{"compound": "Ag3BiCd2O6", "space_group": "C2/m", "method": "r2SCAN", "specific heat (300 K) [J/g·K]": 0.300}
{"compound": "Y2RhPt3Ga4 intermetallic", "space_group": "P-4m2, no. 115", "method": "r2SCAN", "Y 4d projected DOS at the Fermi level (states/eV per Y atom)": 0.94, "Rh 4d projected DOS at the Fermi level (states/eV per Rh atom)": 0.42, "Pt 5d projected DOS at the Fermi level (states/eV per Pt atom)": 0.29, "Ga 4s projected DOS at the Fermi level (states/eV per Ga atom)": 0.061, "Ga 4p projected DOS at the Fermi level (states/eV per Ga atom)": 0.55}